Simulation summary

the HoHg(111)/HgI2(001) interface was studied in r2SCAN+rVV10 (remark: this method failed a lab check: work of separation), where its W_sep equals 1.93 J/m^2.
Within r2SCAN+rVV10 with HSE06 band edges, a Cl dopant on a S site in SrSbS2F (space group P-1) (atomic position 2i: 0.22, 0.96, 0.19) (remark: further charges may be stable) is found to have an ε(1−/1+) − Ev of 1.92 eV.
SmPSe4 (space group P-1) was studied in r2SCAN+rVV10, where its volume per atom equals 28 Å³ per atom.
Within r2SCAN+U, LiCo2O4 (space group P2/m) is found to have a shear modulus μ of 62.8 GPa, an E-modulus of 157 GPa, a Poisson's ratio of 0.25, a density ρ of 4.83 g/cm^3, a hydrostatic bulk modulus of 85.7 GPa and a universal elastic anisotropy index of 3.9.
Within r2SCAN with HSE06 band edges, the O self-interstitial in TiSn7O16 (space group Immm) (at the allowed chemical potentials that minimize its formation energy) (remark: further charges may be stable) is found to have an energy of formation for net charge 0 with the electron chemical potential at the VBM of 3.33 eV, an energy of formation for net charge -1 with the electron chemical potential at the VBM of 6.68 eV and an energy of formation for net charge -2 with the electron chemical potential at the VBM of 9.46 eV.
Within DFT-HSE06, Ra2YV3O8 (space group Cmmm) is found to have a maximum absolute local magnetic moment on V (atomic-sphere integration) of 1.49 μB.
Within DFT-r2SCAN, DyRuSi (space group Pnma) is found to have an elastic modulus c44 of 69.8 GPa, an elastic modulus c55 of 48.2 GPa and an elastic modulus c66 of 85.8 GPa.
YbHfIr2 (space group P4/mmm) was studied in DFT-r2SCAN, where its μ0M equals 0.067 T and its spin polarisation at the Fermi level equals -74 %.
NbPtSi (space group Pnma) was studied in DFT-r2SCAN (remark: metallic, and in good metals electrons carry most of the heat), where its bulk/shear modulus ratio equals 2.55, its longitudinal elastic wave velocity (vl) equals 5.52 km/s, its shear sound velocity equals 2.80 km/s, its mean sound velocity vm equals 3.14 km/s, its Debye characteristic temperature equals 377 K and its glass limit of κ_lat equals 1.0 W/(m·K).
the AlN(000-1)–TiGe2 interface was studied in r2SCAN with HSE06 band edges (remark: this method failed its lab check), where its electron Schottky barrier equals 2.28 eV and its hole Schottky barrier equals 3.33 eV.
Within r2SCAN+rVV10, Ti2RuO7 (space group Cmc21) is found to have a net magnetic moment μ of 0.0 μB/atom.
YZrCu2 (space group Amm2) was studied in HISS, where its volume per atom equals 20 Å³ per atom.
Within r2SCAN+U, Mg2NiWO6 (space group R3) (at T = 300 K) is found to have a median mean free path of heat carriers of 60 nm, a median vg of heat-carrying phonons of 3.6 km/s and a median lifetime of heat-carrying phonons of 15 ps.
Within DFT-r2SCAN, Pb4CdTe5 (space group P-6m2) is found to have a density ρ of 6.360 g/cm^3, a mean nearest-neighbor separation of 3.121 Å, a lattice parameter a of 5.434 Å, a cell parameter along the c axis of 32.25 Å and a mean Pb-site bond distance (CN = 4) of 3.160 Å.
Within DFT-PBEsol, Ta4AlW5 (space group P4/mmm) (remark: without LO-TO splitting) is found to have a highest Γ-point phonon frequency of 348 cm⁻¹.
Within r2SCAN+rVV10, Cs2RhCl4F2 (space group C2/m) is found to have a convex hull distance ΔE_hull of 32 meV per atom, an E_coh of 3.45 eV per atom and a density ρ of 3.79 g/cm^3.
Within DFT-r2SCAN, Fe migration by the interstitial mechanism in SiO2 (space group P3221) (α-quartz, charge +2, unpaired electrons: 4) is found to have a migration barrier Em in the [0 0 1] direction of 0.09 eV and an upper bound on the 3D migration barrier of 1.35 eV.
The (100) facet of CaZn2Sn2 (space group I4/mmm) (film thickness 9.0 Å) was studied in PET-OMAD-S (machine-learned potential), where its E_surf equals 0.5 J/m^2.
Within DFT-r2SCAN, oP10-chromium tetraboride is found to have a TCR at 300 K of 0.58 % per K, a ρ(77 K) of 0.43 μΩ-cm, a 8 nm wire resistivity at 300 K along the best of three axes of 40 μΩ-cm, a current-weighted electron mean free path at 300 K of 33 nm, a Drude momentum relaxation time at 300 K of 66 fs and a Wiedemann–Franz electronic thermal conductivity at 300 K of 47 W/(m·K).
CsK4Hg3F12 (space group Im-3) was studied in DFT-r2SCAN, where its calculated fundamental gap including spin–orbit effects equals 0.00 eV.
Within r2SCAN+rVV10 with HSE06 band edges, a missing Ag atom in Ag2InGaTe4 (space group I-4) (2a site (0, 0, 0), most favorable growth conditions for the defect) is found to have an energy of formation for net charge 0 with the electron chemical potential at the VBM of 0.49 eV and an energy of formation for net charge -1 with the electron chemical potential at the VBM of 0.54 eV.
Mg6GaBi (space group Amm2) was studied in DFT-r2SCAN, where its Im ε_inter at ħω = 3 eV equals 8.4 and its Im ε_inter at ħω = 5 eV equals 1.6.
Sr3Sn2N2 (space group P21/m) was studied in r2SCAN+rVV10, where its volume per atom equals 25 Å³ per atom.
Within DFT-r2SCAN, cadmium hexacyanoruthenate(II) (space group P-31m) is found to have a wavenumber ν̃ of the most intense IR line of 2052 cm⁻¹, an integrated molar absorption coefficient of the strongest IR band of 5077 km/mol, a total infrared absorption intensity of 10779 km/mol and a max. polar LO freq. of 2114 cm⁻¹.
MnO(SeO4) (space group C2/c) was studied in r2SCAN+U+rVV10, where its net magnetic moment μ equals 0.0 μB/atom.
HfSSe (space group P3m1) was studied in GW (G₀W₀@r2SCAN), where its calculated direct band gap equals 2.720 eV.
A Cl dopant on a C site neighboring a Mg dopant on a Si site in 4H-silicon carbide (space group P63mc) was studied in DFT-r2SCAN (remark: at or just beyond a band edge in HSE06), where its ε(1+/2+) − Ev equals -0.19 eV.
Hf on Zn's site in ZnTe (space group F-43m) was studied in DFT-HSE06, where its 300 K emission peak width (FWHM) for capture of a CBM electron by the +2 charge state equals 0.23 eV.
VInSbF6 (space group P3) was studied in r2SCAN+rVV10, where its net magnetic moment μ equals 0.3 μB/atom.
C4H6N2O (space group Fdd2) was studied in r2SCAN+rVV10, where its ΔE(VB1–VB2) equals 0.15 eV.
Within r2SCAN with spin–orbit coupling, MoMnRhSi (space group F-43m) is found to have a μ₀M_spin of 0.46 T.
Sr6Au2NS (space group P21/c) was studied in r2SCAN+rVV10, where its Au 5d PDOS per atom integrated over occupied states equals 9.9, its Au 5d-band center vs. EF (occupied states) equals -4.51 eV, its N 2p PDOS per atom integrated over occupied states equals 4.9, its N 2p-band center vs. EF (occupied states) equals -1.90 eV, its S 3p PDOS per atom integrated over occupied states equals 5.4 and its S 3p-band center vs. EF (occupied states) equals -3.68 eV.